First-principles data

Compound	Space group	System	Functional	Result
Ag₃AlGa₂O₆	C2/m	uniaxial [001] strain of -1%	r2SCAN	longest O bond length in the first coordination shell 2.101 Å; mean transverse strain ε_trans 0.385 %
X2-Sc₂SiO₅	-	+0.75% equibiaxial strain in (001)	r2SCAN	longest O bond length in the first coordination shell 2.351 Å; lattice strain Δd/d0 of the (001) planes -0.936 %
KNa₂PO₃S	Cm	-0.5% equibiaxial strain in (001)	r2SCAN	longest O bond length in the first coordination shell 1.536 Å; lattice strain Δd/d0 of the (001) planes 0.324 %